According to PBEsol, SnAu₂Ag₃ in C2 has a unit cell volume of 211.7 Å³ and a number of atoms in the cell of 12. According to r2SCAN, Rb₂SiBrI₅ in I4mm has a unit cell volume (18 atoms) of 718.0 Å³. According to SevenNet-l3i5 (machine-learned potential), GaIn₂BiO₆ in R3 has a volume of the unit cell (hexagonal axes) of 399.5 Å³, a number of formula units Z of 3 and a volume per atom of 13.32 Å³. According to r2SCAN, Ba3Ag2AuBi3 in Cmcm has a unit cell volume of 1201 Å³ and a number of atoms in the cell of 36.